r²SCAN+U predicts that monoclinic Ba₂Cu₂PtO₆ (space group Cm) has a conventional cell volume of 317.0 Å³ and a number of formula units Z of 2.